Simulation summary

| formula | space group | system | theory | result |
|---|---|---|---|---|
| Y4PdSn3 | Pmm2 | - | r2SCAN | energy above hull 84 meV/atom; cohesive energy 4.63 eV/atom; states at Fermi level 0.62 per eV per atom; unenhanced Sommerfeld coefficient 11.68 mJ/(mol K²); density 6.41 g/cm³; formation energy with spin-orbit coupling -0.835 eV/atom |
| NiCuTe | #216 | - | PBEsol+DMFT | electronic heat capacity coefficient γ 4.191 mJ/(mol K²) |
| YZn2In2 | #139 | - | r2SCAN | energy above hull 53 meV/atom; cohesive energy 2.75 eV/atom; states at Fermi level 0.20 per eV per atom; unenhanced Sommerfeld coefficient 2.40 mJ/(mol K²); density 7.06 g/cm³ |
| MgNi2Pd8 | #2 | - | r2SCAN | energy above hull 39 meV/atom; cohesive energy 4.14 eV/atom; states at Fermi level 0.70 per eV per atom; unenhanced Sommerfeld coefficient 18.1 mJ/(mol K²); density 10.39 g/cm³ |
| AgAu2In2 | P4/mbm | - | r2SCAN | energy above hull 102 meV/atom; cohesive energy 3.03 eV/atom; states at Fermi level 0.30 per eV per atom; unenhanced Sommerfeld coefficient 3.60 mJ/(mol K²); density 11.76 g/cm³; formation energy with spin-orbit coupling -0.129 eV/atom |
| Y2CoPt3Si4 | #115 | - | PBEsol+DMFT | electronic heat capacity coefficient γ 21.66 mJ/(mol K²) |
| FeIr6Cu | #123 | -3.6% uniaxial strain along [110] | PBEsol+DMFT | electronic heat capacity coefficient γ 32.616 mJ/(mol K²) |
| RuIrO4 | #65 | - | r2SCAN | isochoric heat capacity (50 K) 8.4 J/(mol K); isochoric heat capacity (100 K) 31.8 J/(mol K); isochoric heat capacity (200 K) 75.0 J/(mol K); isochoric heat capacity (298 K) 103.2 J/(mol K); isochoric heat capacity (600 K) 134.4 J/(mol K); isochoric heat capacity (1000 K) 144.0 J/(mol K) |
| NiRh4Al5 | #123 | - | r2SCAN | energy above hull 11 meV/atom; cohesive energy 5.50 eV/atom; states at Fermi level 0.33 per eV per atom; unenhanced Sommerfeld coefficient 7.8 mJ/(mol K²); density 7.77 g/cm³ |
| InSnO2 | #166 | - | r2SCAN+rVV10, quasi-harmonic to first order, at constant pressure, with the electrons' part, if any | heat capacity at constant pressure at 300 K by r2SCAN 86.4 J/(mol K) |
| Sr3Zn3Si | #12 | - | r2SCAN | energy above hull 58 meV/atom; cohesive energy 2.36 eV/atom; states at Fermi level 0.63 per eV per atom; unenhanced Sommerfeld coefficient 10.36 mJ/(mol K²); density 4.26 g/cm³ |
| YZrCo3Al | R3m | - | PBEsol+DMFT | electronic heat capacity coefficient γ 16.122 mJ/(mol K²) |
| Ag4HgGe2S7 | #9 | - | a learned potential, quasi-harmonic to first order, at constant pressure, on a structure that the potential relaxed and DFT didn't | heat capacity at constant pressure at 300 K by a learned potential 321 J/(mol K) |
| Ag3Sn2Ge3P6 | #217 | - | r2SCAN | vibrational entropy (50 K) 62 J/(mol K); vibrational entropy (100 K) 165 J/(mol K); vibrational entropy (200 K) 333 J/(mol K); vibrational entropy (298 K) 454 J/(mol K); vibrational entropy (600 K) 686 J/(mol K); vibrational entropy (1000 K) 861 J/(mol K) |
| PrMgNi4H4 | #31 | - | r2SCAN | energy above hull 84 meV/atom; states at Fermi level 0.20 per eV per atom; unenhanced Sommerfeld coefficient 4.7 mJ/(mol K²); density 6.61 g/cm³; net moment without 4f moments 0.00 μB per formula unit |
| TiAl7 | #225 | - | r2SCAN | energy above hull 70 meV/atom; cohesive energy 3.88 eV/atom; states at Fermi level 0.61 per eV per atom; unenhanced Sommerfeld coefficient 11.60 mJ/(mol K²); density 3.10 g/cm³ |
| SrBi3Fe3TiO12 | R3 | - | r2SCAN+U, quasi-harmonic to first order, at constant pressure, with the electrons' part, if any | heat capacity at constant pressure at 300 K by r2SCAN+U 410 J/(mol K) |
| MgHgSi2As4 | #82 | - | r2SCAN, quasi-harmonic to first order, at constant pressure, with the electrons' part, if any | heat capacity at constant pressure at 300 K by r2SCAN 180.8 J/(mol K) |
| Zr3Fe2Pd | #123 | - | r2SCAN | energy above hull 86 meV/atom; cohesive energy 5.34 eV/atom; states at Fermi level 0.59 per eV per atom; unenhanced Sommerfeld coefficient 8.40 mJ/(mol K²); density 7.88 g/cm³ |
| BaAu4In | #12 | - | r2SCAN | energy above hull 40 meV/atom; cohesive energy 3.53 eV/atom; states at Fermi level 0.31 per eV per atom; unenhanced Sommerfeld coefficient 4.44 mJ/(mol K²); density 12.02 g/cm³; formation energy with spin-orbit coupling -0.499 eV/atom |
| Sc3Ni2Ga3 | #189 | - | r2SCAN | energy above hull 77 meV/atom; cohesive energy 4.34 eV/atom; states at Fermi level 0.61 per eV per atom; unenhanced Sommerfeld coefficient 11.44 mJ/(mol K²); density 5.78 g/cm³ |
| Ti6Co5Ir | #71 | - | PBEsol+DMFT | electronic heat capacity coefficient γ 55.74 mJ/(mol K²) |
| Ca3Pd2Ga2 | #57 | - | r2SCAN | energy above hull 0.0 meV/atom; cohesive energy 3.62 eV/atom; states at Fermi level 0.41 per eV per atom; unenhanced Sommerfeld coefficient 6.79 mJ/(mol K²); density 4.97 g/cm³ |
| Cu5ZnAl2 | I4/mmm | - | r2SCAN | energy above hull 36 meV/atom; cohesive energy 3.69 eV/atom; states at Fermi level 0.24 per eV per atom; unenhanced Sommerfeld coefficient 4.56 mJ/(mol K²); density 7.33 g/cm³ |